Formula	Space group	Functional	Remark	Result
Mg2ZnTe3	#9	r2SCAN and r2SCAN+rVV10	signs depend on the cell's orientation	electro-optic tensor element r51 -1.25 pm/V; electro-optic tensor element r13 -1.22 pm/V; electro-optic tensor element r31 0.03 pm/V; electro-optic tensor element r53 0.01 pm/V
TeOF2	#4	r2SCAN and r2SCAN+rVV10	signs depend on the cell's orientation	electro-optic tensor element r32 10.7 pm/V; electro-optic tensor element r12 5.85 pm/V; electro-optic tensor element r52 -3.75 pm/V; electro-optic tensor element r43 2.00 pm/V; electro-optic tensor element r22 1.53 pm/V; electro-optic tensor element r63 -0.95 pm/V
CaHAsO4·2H2O	#9	r2SCAN and r2SCAN+rVV10	signs depend on the cell's orientation	electro-optic tensor element r11 0.27 pm/V; electro-optic tensor element r23 -0.25 pm/V; electro-optic tensor element r21 -0.18 pm/V; electro-optic tensor element r53 0.06 pm/V
Sr2MgSb2	Cmc21	r2SCAN and r2SCAN+rVV10	signs depend on the cell's orientation	electro-optic tensor element r23 1.90 pm/V; electro-optic tensor element r42 1.21 pm/V; electro-optic tensor element r51 -0.66 pm/V; electro-optic tensor element r33 0.35 pm/V; electro-optic tensor element r13 0.11 pm/V
Sr5OS4	#79	r2SCAN and r2SCAN+rVV10	signs depend on the cell's orientation	electro-optic tensor element r51 0.78 pm/V; electro-optic tensor element r13 0.70 pm/V; electro-optic tensor element r33 -0.24 pm/V; electro-optic tensor element r41 -0.04 pm/V
alpha-cristobalite SiO2	-	DFT (r2SCAN)	signs depend on the cell's orientation	electro-optic tensor element r41 0.04 pm/V
ZnHfN2	P3m1	DFT (r2SCAN)	signs depend on the cell's orientation	electro-optic tensor element r22 2.23 pm/V; electro-optic tensor element r51 1.76 pm/V; electro-optic tensor element r33 0.84 pm/V; electro-optic tensor element r13 -0.40 pm/V
MgBeTe2	#31	r2SCAN and r2SCAN+rVV10	signs depend on the cell's orientation	electro-optic tensor element r23 -0.85 pm/V; electro-optic tensor element r42 -0.63 pm/V; electro-optic tensor element r33 -0.36 pm/V; electro-optic tensor element r13 0.04 pm/V; electro-optic tensor element r51 0.04 pm/V
ordered MoTe1.5Se0.5	#156	r2SCAN and r2SCAN+rVV10	signs depend on the cell's orientation	electro-optic tensor element r33 2.72 pm/V; electro-optic tensor element r51 0.16 pm/V; electro-optic tensor element r13 0.12 pm/V; electro-optic tensor element r22 0.11 pm/V
In4P6N12S	#8	DFT (r2SCAN)	signs depend on the cell's orientation	electro-optic tensor element r42 0.95 pm/V; electro-optic tensor element r23 -0.58 pm/V; electro-optic tensor element r53 -0.42 pm/V; electro-optic tensor element r33 0.06 pm/V
BaSbAsO6	#149	DFT (r2SCAN)	signs depend on the cell's orientation	electro-optic tensor element r22 -0.56 pm/V; electro-optic tensor element r41 0.01 pm/V
HfO2	#29	DFT (r2SCAN)	signs depend on the cell's orientation	electro-optic tensor element r13 6.53 pm/V; electro-optic tensor element r33 -6.26 pm/V; electro-optic tensor element r23 2.27 pm/V; electro-optic tensor element r51 1.84 pm/V; electro-optic tensor element r42 1.16 pm/V
RbLiCrO4	#159	DFT (r2SCAN)	signs depend on the cell's orientation	electro-optic tensor element r33 -2.63 pm/V; electro-optic tensor element r51 0.83 pm/V; electro-optic tensor element r11 -0.67 pm/V; electro-optic tensor element r13 0.58 pm/V
Al4(P2S6)3	#5	r2SCAN and r2SCAN+rVV10	signs depend on the cell's orientation	electro-optic tensor element r61 0.72 pm/V; electro-optic tensor element r12 0.69 pm/V; electro-optic tensor element r22 -0.65 pm/V; electro-optic tensor element r32 0.35 pm/V; electro-optic tensor element r43 0.13 pm/V; electro-optic tensor element r41 0.08 pm/V
Ag2Al2Se3S	C2	DFT (r2SCAN)	signs depend on the cell's orientation	electro-optic tensor element r41 -1.10 pm/V; electro-optic tensor element r22 0.17 pm/V
SrCaMgSbP	#36	r2SCAN and r2SCAN+rVV10	signs depend on the cell's orientation	electro-optic tensor element r33 2.64 pm/V; electro-optic tensor element r42 -0.83 pm/V; electro-optic tensor element r51 0.63 pm/V; electro-optic tensor element r13 0.39 pm/V; electro-optic tensor element r23 0.02 pm/V
ordered Mg0.25Cd0.75Se	#215	r2SCAN and r2SCAN+rVV10	signs depend on the cell's orientation	electro-optic tensor element r41 -3.10 pm/V
ordered Sc0.25Al0.75N	#8	DFT (r2SCAN)	signs depend on the cell's orientation	electro-optic tensor element r23 -1.98 pm/V; electro-optic tensor element r42 -1.82 pm/V; electro-optic tensor element r53 -1.06 pm/V; electro-optic tensor element r31 -0.97 pm/V; electro-optic tensor element r11 -0.93 pm/V; electro-optic tensor element r33 0.55 pm/V
SrCaMgP2	Cmc21	r2SCAN and r2SCAN+rVV10	signs depend on the cell's orientation	electro-optic tensor element r23 -2.10 pm/V; electro-optic tensor element r33 1.81 pm/V; electro-optic tensor element r42 -1.37 pm/V; electro-optic tensor element r13 -0.62 pm/V; electro-optic tensor element r51 0.47 pm/V
Ag2TeSe2S	Cc	r2SCAN and r2SCAN+rVV10	signs depend on the cell's orientation	electro-optic tensor element r51 -5.73 pm/V; electro-optic tensor element r21 2.48 pm/V; electro-optic tensor element r11 2.28 pm/V; electro-optic tensor element r62 -2.27 pm/V
Cs2Te3	#36	r2SCAN and r2SCAN+rVV10	signs depend on the cell's orientation	electro-optic tensor element r33 48.9 pm/V; electro-optic tensor element r51 41.6 pm/V; electro-optic tensor element r13 36.2 pm/V; electro-optic tensor element r42 2.46 pm/V; electro-optic tensor element r23 1.58 pm/V
BaSi7P10	#1	DFT (r2SCAN)	signs depend on the cell's orientation	electro-optic tensor element r11 3.75 pm/V; electro-optic tensor element r32 3.13 pm/V; electro-optic tensor element r43 2.96 pm/V; electro-optic tensor element r51 -2.27 pm/V; electro-optic tensor element r13 -2.26 pm/V; electro-optic tensor element r62 -1.80 pm/V
PtSnS	#29	DFT (r2SCAN)	signs depend on the cell's orientation	electro-optic tensor element r33 -1.60 pm/V; electro-optic tensor element r51 0.46 pm/V; electro-optic tensor element r42 0.33 pm/V; electro-optic tensor element r23 -0.16 pm/V; electro-optic tensor element r13 -0.04 pm/V
InPSe2S2	#5	r2SCAN and r2SCAN+rVV10	signs depend on the cell's orientation	electro-optic tensor element r61 -6.00 pm/V; electro-optic tensor element r12 -4.60 pm/V; electro-optic tensor element r32 4.49 pm/V; electro-optic tensor element r41 4.44 pm/V; electro-optic tensor element r52 4.40 pm/V; electro-optic tensor element r63 4.22 pm/V